| Compound | Symmetry | Method | Unscreened Drude plasma energy [eV] | Lowest plasmon energy ħω_pl [eV] | Transparency window width above the plasmon energy [eV] | Average interband dielectric loss factor ε″ over the 800–2500 nm band |
|---|---|---|---|---|---|---|
| Sr3Ta4O12 | Im-3 | r²SCAN | 3.79 | 1.97 | 2.91 | 1.1 |